When tetragonal As2 In1 O8 Y1 in I-4m2, tetragonal (temp. 600 K) is calculated with r2SCAN meta-GGA, the frequency below which heat is carried in 100 nm grains (50%) is 80 cm-1 and the frequency below which heat is carried in 100 nm grains (90%) is 269 cm-1. When olivine-type nickel(III) phosphate (temp. 300 K) is calculated with r²SCAN+U, the frequency below which heat is carried in 100 nm grains (50%) is 95 cm-1 and the frequency below which heat is carried in 100 nm grains (90%) is 221 cm-1. We ran r²SCAN+rVV10 on monoclinic Se1 Sn1 Te1 in C2/m, monoclinic (temp. 300 K) and found that its frequency below which heat is carried in 100 nm grains (50%) is 54 cm-1 and its frequency below which heat is carried in 100 nm grains (90%) is 98 cm-1. When arsenopyrite-type rhodium diphosphide in P2_1/c, monoclinic (temp. 300 K) is calculated with r2SCAN meta-GGA, the frequency below which heat is carried in 100 nm grains (50%) is 132 cm-1 and the frequency below which heat is carried in 100 nm grains (90%) is 233 cm-1. We ran r²SCAN+U on monoclinic Ag1 Mn3 O8 in C2/m, monoclinic (temp. 300 K) and found that its frequency below which heat is carried in 100 nm grains (50%) is 74 cm-1 and its frequency below which heat is carried in 100 nm grains (90%) is 231 cm-1. When rhombohedral MgTe (magnesium telluride) in R3m, rhombohedral (temp. 300 K) is calculated with r²SCAN+rVV10, the frequency below which heat is carried in 100 nm grains (50%) is 54 cm-1 and the frequency below which heat is carried in 100 nm grains (90%) is 89 cm-1. We ran r2SCAN meta-GGA on monoclinic Cu1 Sc1 Se2 in C2/m, monoclinic (temp. 300 K) and found that its frequency below which heat is carried in 100 nm grains (50%) is 51 cm-1 and its frequency below which heat is carried in 100 nm grains (90%) is 204 cm-1. When orthorhombic Ca1 O6 Sn1 Ti2 in Amm2, orthorhombic (temp. 600 K) is calculated with r2SCAN meta-GGA, the frequency below which heat is carried in 100 nm grains (50%) is 84 cm-1 and the frequency below which heat is carried in 100 nm grains (90%) is 523 cm-1. We ran r²SCAN+rVV10 on monoclinic ordered Sc2Te2.5Se0.5 in C2/m, monoclinic (temp. 600 K) and found that its frequency below which heat is carried in 100 nm grains (50%) is 48 cm-1 and its frequency below which heat is carried in 100 nm grains (90%) is 119 cm-1. When Na4PbGe2S6 in C2 (at 300 K) is calculated with r2SCAN meta-GGA, the frequency below which heat is carried in 100 nm grains (50%) is 37 cm-1 and the frequency below which heat is carried in 100 nm grains (90%) is 184 cm-1. When PdSiF6 in R-3 (at 300 K) is calculated with r2SCAN meta-GGA, the frequency below which heat is carried in 100 nm grains (50%) is 62 cm-1 and the frequency below which heat is carried in 100 nm grains (90%) is 155 cm-1. We ran r²SCAN+rVV10 on tetragonal ordered Cd0.5Zn0.5SnSb2 in I-4, tetragonal (temp. 300 K) and found that its frequency below which heat is carried in 100 nm grains (50%) is 42 cm-1 and its frequency below which heat is carried in 100 nm grains (90%) is 96 cm-1. When LiBaBO3 in P21/c (at 300 K) is calculated with r2SCAN meta-GGA, the frequency below which heat is carried in 100 nm grains (50%) is 54 cm-1 and the frequency below which heat is carried in 100 nm grains (90%) is 152 cm-1. We ran r2SCAN meta-GGA on monoclinic ordered CuGaTe0.5Se1.5 in C2, monoclinic (temp. 300 K) and found that its frequency below which heat is carried in 100 nm grains (50%) is 48 cm-1 and its frequency below which heat is carried in 100 nm grains (90%) is 97 cm-1.